DFT results

Q: What does r²SCAN+U give for NiP4O11 (P21/c)?
A: The shear elastic modulus is 32.4 GPa, the elastic modulus is 74.5 GPa, the Poisson ratio is 0.15, the D_calc is 2.86 g/cm3, the inverse volume compressibility is 32.5 GPa and the universal elastic anisotropy (AU) is 0.70.

Task: estimate the r²SCAN result for B20 GaPt.
Answer: interband contribution to ε2 at 0.5 eV 11, interband contribution to ε2 at 0.75 eV 7.4, interband contribution to ε2 at 1 eV 42, interband contribution to ε2 at 1.25 eV 37, interband contribution to ε2 at 1.5 eV 27 and interband contribution to ε2 at 2 eV 17

Q: What does r²SCAN+rVV10 give for BiLa3PO (P21/m)?
A: The abs. cross section per particle volume (small sphere in water, 400–700 nm) is 11 μm²/μm³ and the abs. cross section per particle volume (small sphere in water, 700–1350 nm) is 6.5 μm²/μm³.

Q: What does HSE give for BiNa2OF5 (I4mm)?
A: The D_calc is 3.740 g/cm3, the ⟨dNN⟩ is 2.104 Å, the lattice parameter a is 5.755 Å, the unit cell dimension c is 9.814 Å and the average distance from the Na site to its 12 nearest neighbors is 3.048 Å.

Q: What does r²SCAN give for Sc2SiAs (Cmcm)?
A: The absorptive part ε2 of the interband dielectric function averaged from 800 to 2500 nm is 17.

Task: estimate the HSE result for the (110) surface of SnSiGe2 (Imm2) (3.9 Å film, hydrogen-capped).
Answer: calculated bandgap 3.67 eV

Task: estimate the r²SCAN result for Ag10Pd7Cu (Cm) (middle pair).
Answer: lattice parameter a 16.93 Å, lattice constant b 8.018 Å, unit cell dimension c 8.888 Å and minimum distance between the two copper atoms 4.043 Å

Q: What does r²SCAN+rVV10 give for Pb3SI3Br (P21/m)?
A: The effective hole mass parallel to b is 0.95 m_e, the hole effective mass at 4° from the a* axis is 1.1 m_e and the hole effective mass at 4° from the c axis is 3.4 m_e.

Task: estimate the r²SCAN result for La2Ba3Sb4 (P41).
Answer: magnetic moment per atom 0.00 μB/atom

Task: estimate the r²SCAN result for La2Au3Ga2 (Cmcm).
Answer: reflectance at a wavelength of 450 nm 50 %, reflectance at a wavelength of 550 nm 55 %, reflectance at a wavelength of 633 nm 56 % and reflectance at a wavelength of 650 nm 56 %

Task: estimate the r²SCAN result for Sc2YP3 (P-3m1).
Answer: interband contribution to ε2 at 3 eV 11 and interband contribution to ε2 at 5 eV 8.8

Task: estimate the r²SCAN result for TiCu2Ag2S4 (I-42m).
Answer: volume 19.8 Å^3/atom

Task: estimate the LDA result for Ru5Ta (P-62m).
Answer: formation energy -0.09 eV atom⁻¹

Q: What does GGA-PBEsol give for ScZrO (P4/nmm)?
A: The electron-phonon resistivity at 300 K is 44.9 micro-ohm cm.

Task: estimate the r²SCAN+rVV10 result for GaNi5Te2 (I4/mmm).
Answer: Fermi-level density of states g(EF) in the presence of SOC 0.37 per eV per atom

Q: What does r²SCAN give for CaMg2/AlGaN2 (0001)?
A: The γ_int is 0.43 J m⁻².

Q: What does vdW-DF-cx give for Sn2Cu5In (Amm2) (remark: doubtful: it includes the strain energy of another functional's geometry)?
A: The formation energy is 0.13 eV atom⁻¹.

Task: estimate the r²SCAN result for Rh4Er3Ge13 (Pm-3n).
Answer: formation energy -0.52 eV atom⁻¹

Task: estimate the r²SCAN+rVV10 result for CeSbTe (P4/nmm).
Answer: average volume of cerium atoms by Bader partitioning 21.5 Å3, average volume of antimony atoms by Bader partitioning 30.7 Å3 and average volume of tellurium atoms by Bader partitioning 37.4 Å3

Task: estimate the OFR2 result for In3NiAg4 (P2/m) (+3% biaxial strain in the (100) plane).
Answer: density of electronic states g(E) within roughly 0.2 eV on either side of the Fermi level 0.364 states/eV per atom

Task: estimate the r²SCAN result for CdHg2MgSe4 (I-42m).
Answer: dimensionless Fröhlich hole–LO-phonon coupling strength 1.4 and Fröhlich coupling constant αe 0.56

Task: estimate the r²SCAN result for CuCo (Amm2) (remark: without LO-TO splitting).
Answer: top zone-centre optical mode 275 1/cm

Task: estimate the r²SCAN result for ZnCo8Hf3 (R3m).
Answer: average QTAIM charge of Hf 1.49 e, average QTAIM charge of Co -0.56 e and average QTAIM charge of Zn 0.03 e

Q: What does r²SCAN+U+rVV10 give for CdMn3I8 (R-3m)?
A: The magnetic moment per atom is 0.00 μB/atom.